First-principles data

DFT-r2SCAN run on intermetallic La₃Ni₂RhPt₆ (#166) finished: G = 61.9 GPa, Young's modulus = 165 GPa, Poisson ratio (ν) = 0.33, volumetric mass density = 13.7 g/cm^3, bulk modulus (K) = 162 GPa, elastic anisotropy (universal index) = 0.29
DFT-r2SCAN run on titanium vanadium carbide TiV₅C₄ (#12) (remark: metallic, and in good metals electrons carry most of the heat) finished: ratio of bulk to shear moduli (K/G) = 2.04, speed of longitudinal sound waves = 8.32 km s⁻¹, transverse speed of sound = 4.53 km s⁻¹, Debye velocity = 5.05 km s⁻¹, Debye temperature TD = 687 K, minimum phonon thermal conductivity = 2.0 W/mK
DFT-r2SCAN run on intermetallic Hf₆CrSn₂ (#189) finished: net magnetic moment μ = 0.0 Bohr magnetons per atom
RPA+ on r2SCAN's orbitals run on diamond-cubic Si, Mn diffusing interstitially, q = +1, unpaired electrons: 4 (remark: r2SCAN's gap at that k-point is only 0.44 eV in one structure, and the RPA is unsure at small gaps) finished: 3D migration barrier = 0.66 eV
r2SCAN+rVV10 run on Ba₂(CN₂)Br₂ (#12) finished: atomic volume = 26 Å³ per atom
DFT-HSE06 run on Sr5Ga6O14 (P21/c), Dy on Sr's site, site 4e at 0.16 0.09 0.47 (remark: 4f levels left out) finished: trap level Et − Ev (+/0) = 4.72 eV, donor ionization energy (+/0) = 0.04 eV, acceptor ionization energy (0/−) = 4.74 eV, trap depth Ec − Et (0/−) = 0.02 eV
DFT (LDA) run on plutonium fluoride PuF₃ (#194), +2.4% strain applied along the [112̄0] axis finished: maximum site-projected spin moment = 4.695 μ_B
DFT-HSE06 run on Cd₄TeSeS₂ (#121), F atom occupying a Se lattice site (F_{Se}) (remark: further charges may be stable) finished: trap level Et − Ev (+/−) = 1.50 eV, trap depth Ec − Et (+/−) = 0.09 eV
DFT-r2SCAN run on Ca₂Cu₄AsP₃ (#115) finished: minimum Cu–P interatomic distance = 2.28 Å, minimum Cu–As interatomic distance = 2.43 Å, minimum Ca–P interatomic distance = 3.04 Å
r2SCAN+rVV10 run on thallium beryllium manganese telluride TlBeMnTe₃ (#63) finished: minimum Be–Te interatomic distance = 2.45 Å, minimum Mn–Te interatomic distance = 2.80 Å, minimum Tl–Te interatomic distance = 3.44 Å
DFT-r2SCAN run on Rb(O₂)₂ (#64) finished: width of the hyperbolic region = 0.73 eV, avg. Im ε_inter for λ from 800 to 2500 nm = 0.78
DFT-r2SCAN run on intermetallic Sc₂VAl₃ (#166) finished: ε2^inter(3 eV) = 13, ε2^inter(5 eV) = 9.4
DFT-r2SCAN run on SiO2 (C2), +1.5% uniaxial strain along [100] finished: elastic strain energy = 0.774 meV per atom, uniaxial stress (tension positive) = 0.996 GPa
DFT-r2SCAN run on CaHf2Rh3 (P4/mmm), (100) surface, ending in half a plane of CaHf2 over 3 Rh finished: work function = 2.7 eV
DFT-r2SCAN run on Sr₈Ti₇SiO₂₄ (#83) finished: atomic volume = 12 Å³ per atom
r2SCAN + spin-orbit coupling run on tetragonal CaTiO₃, conduction-band electrons finished: S (900 K, doping 1e+18 cm⁻³) = -776 μV K⁻¹, S (900 K, doping 1e+19 cm⁻³) = -578 μV K⁻¹, S (900 K, doping 1e+20 cm⁻³) = -380 μV K⁻¹, S (900 K, doping 1e+21 cm⁻³) = -187 μV K⁻¹
HSE06 + spin-orbit coupling run on ordered Hg₀.₅Cd₀.₅Se (#8), holes finished: highest power factor normalised by the relaxation time at 300 K with a Seebeck coefficient of magnitude no less than 100 microvolts per K = 5.9 ×10¹⁰ W/(m K² s), highest power factor normalised by the relaxation time at 600 K with a Seebeck coefficient of magnitude no less than 100 microvolts per K = 23 ×10¹⁰ W/(m K² s)
DFT-r2SCAN run on lanthanum indium germanide La₃In₂Ge (#164) finished: In-site Vzz = -5.35 ×10²¹ V/m², In-site field-gradient asymmetry parameter = 0.00, modulus of the indium nuclear quadrupole coupling e²Qq/h = 99.9 MHz, In NQR frequency ν_NQR (highest line) = 16.7 MHz, Ge-site Vzz = 8.29 ×10²¹ V/m², Ge-site field-gradient asymmetry parameter = 0.00
r2SCAN+DMFT at 600 K with no U on the anions, paramagnetic, from the conductivity under 0.5 eV run on hafnium titanium nitride Hf₂Ti₂N₃ (#12) finished: DMFT plasma frequency from the optical conductivity below 0.5 eV = 4.24 eV
r2SCAN+U run on copper chromium oxide CuCr₄O₁₂ (#5) finished: elastic modulus c46 = -2.3 GPa
DFT-r2SCAN run on SrPF (Cmcm) finished: B0 = 60 GPa
r2SCAN+rVV10 run on C₁₁H₁₁Fe₂NO₇S₂ (#2) finished: average Bader charge of N = -1.11 e, average Bader charge of H = 0.04 e, average Bader charge of Fe = 0.79 e, average Bader charge of C = 0.72 e, average Bader charge of O = -1.19 e, average Bader charge of S = -0.27 e
r2SCAN+rVV10 run on rhodium(111)/tantalum(V) nitride (110) (pseudobrookite type) interface (remark: this method failed its lab check) finished: work of interfacial separation per unit area = 2.24 J m⁻², adhesion work (no more than twice the surface energy of the metal) = 2.24 J m⁻², equilibrium contact angle = 99 degrees
r2SCAN+rVV10 run on cerium telluride CeTe₃ (#63) finished: computed energy band gap = 0.0 eV
DFT-r2SCAN run on Ca6MnN5 (P63/mcm) finished: ΔE_hull = 0.0 meV per atom, atomization energy per atom = 4.33 eV atom⁻¹, volumetric mass density = 2.98 g/cm^3
DFT-r2SCAN run on potassium platinum silver boride KPt₆AgB₂ (#191) finished: DOS at EF = 0.32 per eV per atom
r2SCAN with HSE06 band edges run on ordered Ga₀.₇₅Al₀.₂₅P (#121), O atom occupying a P lattice site (O_{P}) finished: zero-phonon transition energy for hole capture by the q = 0 defect = 1.38 eV, relaxation energy for hole capture in charge state 0 = 0.37 eV, average phonon energy ⟨ħω⟩ for hole trapping at a defect of charge 0 = 31 meV, classical hole capture barrier (q = 0) = 0.69 eV, PL peak position for radiative hole capture by the 0 charge state = 1.01 eV, emission linewidth at 300 K for hole capture by the 0 charge state = 0.34 eV
DFT-r2SCAN run on LiH₂C₅O₄ (#2) finished: B0 = 19 GPa
SOGGA run on HfSnZrSe₅Te (#8) finished: density of states within about 0.4 eV of the Fermi energy = 0.220 states/eV per atom
DFT-r2SCAN run on (010) intermetallic BaPtCd₂ surface (#63), Ba-terminated, with 2 Cd beneath finished: surface energy per unit area = 0.6 J m⁻²
r2SCAN+rVV10 run on titanium vanadium ruthenium oxide Ti₂VRuO₆ (#146) finished: density of states within about 0.4 eV of the Fermi energy = 0.414 states/eV per atom, spin polarization near the Fermi level = 69.79 %, maximum site-projected spin moment = 1.981 μ_B
r2SCAN with HSE06 band edges run on α-Li₃BO₃, Be atom occupying a B lattice site (Be_{B}), Δμ at the growth limit of lowest defect ΔHf (remark: further charges may be stable) finished: formation energy for EF in the middle of the band gap = -0.40 eV